CdGaAsSe [R3m] | WC | volume per atom: 25.3 A^3/atom
La₂MgPt₃Ga₄ [P-4m2] | DFT (r2SCAN) | volume per atom: 20.1 A^3/atom